Computed values

Within r²SCAN, Mn4Co8Ga3Ge (R-3m, rhombohedral) is found to have a states at the Fermi level per eV per atom of its element (Mn 3d) of 0.56, a states at the Fermi level per eV per atom of its element (Co 3d) of 0.64, a states at the Fermi level per eV per atom of its element (Ga 4s) of 0.017, a states at the Fermi level per eV per atom of its element (Ga 4p) of 0.15, a states at the Fermi level per eV per atom of its element (Ge 4s) of 0.016 and a states at the Fermi level per eV per atom of its element (Ge 4p) of 0.15.
Within r2SCAN+rVV10, C26H32N2O2 (P1, triclinic) is found to have an energy above hull of 152 meV/atom, a cohesive energy of 4.80 eV/atom and a density of 1.25 g/cm³.
V2NiCuSi2 (Pmc2_1, orthorhombic) was studied in r²SCAN, where its density equals 6.24 g/cm³, its energy above competing phases equals 35 meV/atom, its cohesive energy equals 5.00 eV/atom and its states at Fermi level equals 0.53 per eV per atom.
CuBr(110)/ZnSnAs2(110) was studied in HSE06 (remark: not checked against measurements), where its valence offset (film less substrate) equals -0.47 eV and its conduction offset (film less substrate) equals 1.05 eV.
Within r²SCAN, Na2VAs2 (Ibam) is found to have a distance to the next valence band of its spin of 0.14 eV.
Hf9W4As (P63/mmc) was studied in PBEsol+DMFT at 600 K with a fixed double counting, where its magnetic ions' share of the states at the poorer edge of the gap by DMFT, taken as 0 if there is no gap or a wide band sets it equals 0.00 %.
Within HSE06+D3, BaSn2 (P-3m1, trigonal) is found to have a formation energy of -0.74 eV/atom.
The point defect Te_{Ga} in O0.5714In0.1429Ga0.1429Zn0.1429 glass (mean across sites) was studied in r²SCAN (remark: the same calculation in HSE06 failed its lab check; a learned potential made the glass; only 3 of 6 sites gave a value), where its transition level above valence band (+1/0) equals 2.73 eV.